Simulation summary

Formula; Symmetry; Method; Result
Sn2Sc2Se5; P-3m1, No. 164; r2SCAN+rVV10; unit cell volume (Z = 1) 230.0 Å³
3R β-CuCNS; -; HSE06; unit-cell volume (hexagonal axes, Z = 3) 215.3 Å³
Ta7Co; Pm-3; PET-OMAD-S (machine-learned potential); "unit cell volume 135.6 Å³; number of formula units Z 1"
Ba3SiO; I4/mcm, No. 140; r2SCAN; unit cell volume (20 atoms) 615.4 Å³
trirutile MgTa2O6; -; PBEsol; "cell volume (Z = 2) 205.8 Å³; volume per atom 11.43 Å³"
TaNi6In; P6_3/mmc, No. 194; r2SCAN; "volume of the unit cell 195.8 Å³; number of atoms in the cell 16"
Sr3GeO5; P-43m, No. 215; TM; cell volume (Z = 1) 149.9 Å³
α-cristobalite-like CO2; P4_12_12, No. 92; PET-MAD-S 1.6 (machine-learned potential); "cell volume V 89.48 Å³; number of formula units Z 4; volume per atom 7.457 Å³"
In4S3; Pnnm, No. 58; LDA; "unit cell volume (Z = 4) 667.8 Å³; volume per atom 23.85 Å³"
vacancy-ordered double perovskite Cs2SnCl6; -; r2SCAN; "volume of the conventional unit cell 1146 Å³; number of atoms in the cell 36"
W3Ru; Fm-3m; LDA; volume of the unit cell (Z = 4) 238.4 Å³
Al3BP4; P-43m, No. 215; PBE+D3(BJ); volume of the unit cell (Z = 1) 144.5 Å³
C14H14I2N2OZn; P-1, No. 2; r2SCAN+D3(BJ)-ATM; "volume of the conventional unit cell (68 atoms) 847.2 Å³; volume per atom 12.46 Å³"
Sc4PdNi2Cu; R-3m; HSE12s; "conventional cell volume (hexagonal axes, Z = 3) 401.7 Å³; volume per atom 16.74 Å³"
Fe2NiIr5; I4/mmm, No. 139; r2SCAN; unit cell volume (16 atoms) 214.1 Å³
MgTe; Cm; r2SCAN; unit cell volume (Z = 6) 405.6 Å³
Al4NAs3; R3m, No. 160; GFN1-xTB (tight binding); "unit cell volume (hexagonal axes, Z = 3) 461.5 Å³; volume per atom 19.23 Å³"
RbRh2F6; Fd-3m; PBEsol; "conventional cell volume 1140 Å³; number of atoms in the cell 72"
CdHg2BeTe4; I-4; PBEsol; unit cell volume (16 atoms) 490.9 Å³
SnGe2Si3N8; Pm, No. 6; PET-OMat-S (machine-learned potential); "volume of the conventional unit cell 171.6 Å³; number of formula units Z 1; volume per atom 12.25 Å³"
zinc-blende HgSe; -; LDA; "unit cell volume 222.9 Å³; number of atoms in the cell 8"
Al4NP2As; P-4m2, No. 115; LDA; "unit-cell volume 139.4 Å³; number of formula units Z 1; volume per atom 17.43 Å³"
BrCl; Cmcm, No. 63; r2SCAN+D3(BJ); unit cell volume (8 atoms) 231.6 Å³
Ta4GaAlC2; Amm2; PET-OMAD-S (machine-learned potential); cell volume (16 atoms) 225.2 Å³
Ga3Al2P5; Cm, No. 8; LDA; "unit cell volume 395.4 Å³; number of formula units Z 2; volume per atom 19.77 Å³"
CdAu2Sn; Pm, No. 6; PBEsol; conventional cell volume (Z = 1) 81.14 Å³
CaBi; P4/mmm; BEEF-vdW; volume of the conventional unit cell (Z = 1) 64.44 Å³
KRhTe2; R-3m; r2SCANh; volume of the conventional unit cell (hexagonal axes, 12 atoms) 335.5 Å³
Au5Ag2; R-3m, No. 166; EAM (force field); "cell volume V (hexagonal axes) 354.3 Å³; number of formula units Z 3"
NO2Cl; P2_1, No. 4; optB86b-vdW; unit cell volume (Z = 2) 141.1 Å³
CeBrCl2; P2_1/m, No. 11; r2SCAN+U; "conventional cell volume 223.0 Å³; number of atoms in the cell 8"
BaPdSe3; P63/mmc; PBEsol; "cell volume 246.2 Å³; number of formula units Z 2"